First-principles data

Formula & Space group & Theory & Result \\
\hline
GeSiO$_{3}$ & Amm2 & DFT-PBE & volume of the unit cell 121.8 Å³; number of atoms in the cell 10 \\
SbRh3 & Pm-3m & DFT-HSE06 & unit cell volume (Z = 1) 59.45 Å³ \\